Within r²SCAN+rVV10, harmonic, ordered AgTe₀.₅S₁.₅ (Cc) is found to have a root-mean-square displacement of Ag along one axis at 298 K by r2SCAN with dispersion forces of 0.1949 Å.